Task: estimate the PBEsol+DMFT result for Zr₃TiBi₂Sb₂ [P3m1].
Answer: electronic heat capacity coefficient γ 8.544 mJ/(mol K²)

Task: estimate the DFT (r2SCAN) result for IrPdZn₄ [C2/m].
Answer: energy above hull 62 meV/atom, cohesive energy 3.17 eV/atom, states at Fermi level 0.30 per eV per atom, unenhanced Sommerfeld coefficient 4.20 mJ/(mol K²), density 11.19 g/cm³ and formation energy with spin-orbit coupling -0.313 eV/atom

Q: What does DFT (r2SCAN) give for K₃Na(SO₄)₂ [P3̄m1]?
A: The isochoric heat capacity (50 K) is 76 J/(mol K), the isochoric heat capacity (100 K) is 150 J/(mol K), the isochoric heat capacity (200 K) is 213 J/(mol K), the isochoric heat capacity (298 K) is 251 J/(mol K), the isochoric heat capacity (600 K) is 308 J/(mol K) and the isochoric heat capacity (1000 K) is 332 J/(mol K).

Task: estimate the DFT (r2SCAN) result for Sc₃Se₂ [Pnma].
Answer: energy above hull 20 meV/atom, cohesive energy 4.88 eV/atom, states at Fermi level 0.39 per eV per atom, unenhanced Sommerfeld coefficient 4.55 mJ/(mol K²) and density 4.87 g/cm³

Task: estimate the r²SCAN+U result for rutile CrO₂.
Answer: energy above hull 0.0 meV/atom, states at Fermi level 0.14 per eV per atom, unenhanced Sommerfeld coefficient 0.96 mJ/(mol K²) and density 4.90 g/cm³
Measurements on CrO2 (P42/mnm) find a Sommerfeld coefficient of 2.499 mJ/(mol K²) (fit including T^3/2 magnon term, specific heat) and a density of 4.9 g/cm³.

Task: estimate the DFT (r2SCAN) result for Fe5Co3 [R-3m].
Answer: energy above hull 2 meV/atom, cohesive energy 4.87 eV/atom, states at Fermi level 0.24 per eV per atom, unenhanced Sommerfeld coefficient 4.56 mJ/(mol K²) and density 8.31 g/cm³

Q: What does PET-MAD, harmonic, on a structure that the potential relaxed and DFT didn't give for Ba2Sc2Te5 [Immm]?
A: The ratio of the lowest phonon gap's upper edge to its lower (1 if there is no gap) by a learned potential is 1.05, the zero-point energy by a learned potential is 19.7 meV per atom and the vibrational entropy at 298 K by a learned potential is 402.3 J/(mol K).

Task: estimate the PBEsol+DMFT result for CrHfC₂ [I4₁/amd].
Answer: electronic heat capacity coefficient γ 21.600 mJ/(mol K²)

Task: estimate the DFT (r2SCAN) result for AuPt₂ [P3̄m1].
Answer: entropy at 298.15 K 132.69 J/(mol K)

Q: What does harmonic phonons in HSE06 (as a correction to r²SCAN's) give for PbTi(BO₃)₂ [R3̄]?
A: The vibrational entropy at 298 K by HSE06 is 181 J/(mol K), the harmonic heat capacity at 298 K by HSE06 is 161 J/(mol K), the ratio of the lowest phonon gap's upper edge to its lower (1 if there is no gap) by HSE06 is 1.17, the highest phonon at Γ without the LO shift by HSE06 is 1244 cm⁻¹, the most imaginary phonon (negative, or 0 if there is none) by HSE06 is 0 cm⁻¹ and the lowest optical phonon at Γ (negative if imaginary) by HSE06 is 58 cm⁻¹.

Q: What does PBEsol+DMFT give for YRu₂Cd₃ [P6/mmm] (at a pressure of 15 GPa)?
A: The electronic heat capacity coefficient γ is 17.826 mJ/(mol K²).

Q: What does PBEsol+DMFT give for Hf₂ZrNiSi₄ [Pmm2]?
A: The electronic heat capacity coefficient γ is 6.840 mJ/(mol K²).

Q: What does DFT (r2SCAN) give for Sr₂Cu₃ZnGa₄ [P4̄m2]?
A: The energy above hull is 58 meV/atom, the cohesive energy is 3.14 eV/atom, the states at Fermi level is 0.44 per eV per atom, the unenhanced Sommerfeld coefficient is 10.4 mJ/(mol K²) and the density is 6.20 g/cm³.

Q: What does r²SCAN+U give for BaLaFe₂O₆ [P4/mmm]?
A: The energy above hull is 5 meV/atom, the states at Fermi level is 0.10 per eV per atom, the unenhanced Sommerfeld coefficient is 2.4 mJ/(mol K²) and the density is 6.59 g/cm³.

Task: estimate the r²SCAN+rVV10 result for NaPuTe₂ [R3̄m].
Answer: energy above hull 0.0 meV/atom, cohesive energy 3.83 eV/atom, states at Fermi level 0.06 per eV per atom, unenhanced Sommerfeld coefficient 0.60 mJ/(mol K²), density 6.68 g/cm³ and formation energy with spin-orbit coupling -1.341 eV/atom

Q: What does DFT (r2SCAN) give for Y₃Ni₁₁Ge₄ [P6₃/mmc]?
A: The energy above hull is 123 meV/atom, the cohesive energy is 4.80 eV/atom, the states at Fermi level is 0.83 per eV per atom, the unenhanced Sommerfeld coefficient is 35.1 mJ/(mol K²) and the density is 7.94 g/cm³.